Compound	Method	Remark	Result
LaScO3/CaZrO3 interface, pseudomorphic on LaSc0.25In0.75O3(001)	a dielectric-dependent hybrid + SOC	-	valence band offset (LaScO3 relative to CaZrO3) 0.476 eV; calculated bandgap of LaScO3 6.090 eV; calculated bandgap of CaZrO3 5.981 eV
GaAs0.9375P0.0625/Cd0.5625Mg0.4375S interface, pseudomorphic on Ge(110)	HSE06 + SOC	-	valence band offset (GaAs0.9375P0.0625 relative to Cd0.5625Mg0.4375S) 1.814 eV; calculated bandgap of GaAs0.9375P0.0625 1.350 eV; calculated bandgap of Cd0.5625Mg0.4375S 2.959 eV
In0.1875Al0.8125As0.5P0.5/GaAs interface, pseudomorphic on GaAs(001)	HSE06 + SOC	-	valence band offset (In0.1875Al0.8125As0.5P0.5 relative to GaAs) -0.682 eV; calculated bandgap of In0.1875Al0.8125As0.5P0.5 2.020 eV; calculated bandgap of GaAs 1.304 eV
PbZr0.75Ge0.25O3/Ba0.5Pb0.5Hf0.5Ti0.5O3 on Ba0.5Pb0.5Hf0.5Ti0.5O3(001)	a dielectric-dependent hybrid + SOC	-	valence band offset (PbZr0.75Ge0.25O3 relative to Ba0.5Pb0.5Hf0.5Ti0.5O3) 0.374 eV; calculated bandgap of PbZr0.75Ge0.25O3 3.122 eV; calculated bandgap of Ba0.5Pb0.5Hf0.5Ti0.5O3 3.591 eV
SrSn0.25Ti0.75O3/NaTaO3 on SrTiO3(001)	a dielectric-dependent hybrid + SOC	-	valence band offset (SrSn0.25Ti0.75O3 relative to NaTaO3) 0.384 eV; calculated bandgap of SrSn0.25Ti0.75O3 3.813 eV; calculated bandgap of NaTaO3 4.452 eV
In0.375Al0.5Ga0.125P/In0.5Ga0.5P interface, pseudomorphic on In0.5Ga0.5P(001)	HSE06 + SOC	-	valence band offset (In0.375Al0.5Ga0.125P relative to In0.5Ga0.5P) -0.234 eV; calculated bandgap of In0.375Al0.5Ga0.125P 2.109 eV; calculated bandgap of In0.5Ga0.5P 1.936 eV
In0.125Al0.4375Ga0.4375P0.875Sb0.125/MgS0.875Te0.125 interface, pseudomorphic on Ge(110)	HSE06 + SOC	-	valence band offset (In0.125Al0.4375Ga0.4375P0.875Sb0.125 relative to MgS0.875Te0.125) 1.465 eV; calculated bandgap of In0.125Al0.4375Ga0.4375P0.875Sb0.125 1.760 eV; calculated bandgap of MgS0.875Te0.125 3.439 eV
β-AlGaO3/β-Al1.25Ga0.75O3 interface, pseudomorphic on β-Al1.25Ga0.75O3(010)	a dielectric-dependent hybrid + SOC	this method failed a lab check: barrier for holes	valence band offset (β-AlGaO3 relative to β-Al1.25Ga0.75O3) 0.071 eV